First-principles data

r²SCAN gives TaCr2AlC2 (P63/mmc) a total magnetic moment of 3.9 μB/formula unit.

r²SCAN gives Co2 Mn2 Rh1 Sb1 (#99) a magnetic moment per formula unit of 10.0 μB.

GGA-PBEsol gives Sr5Al5Si3H2 (R3m) a total magnetic moment of 0.00 μB per formula unit.

r²SCAN+rVV10 predicts that S2 Tb1 Tl1 (#166) (remark: 4f moments left out) has a net magnetic moment of 0.00 μB per formula unit.